First-principles data

junction between In0.6875Ga0.3125As0.25P0.75 and GaAs on AlAs(001)
functional: HSE06 with spin–orbit coupling
CBM of GaAs relative to In0.6875Ga0.3125As0.25P0.75: 0.128 eV
VBM of In0.6875Ga0.3125As0.25P0.75 relative to GaAs: -0.208 eV
theoretical bandgap of In0.6875Ga0.3125As0.25P0.75: 1.35 eV
theoretical bandgap of GaAs: 1.27 eV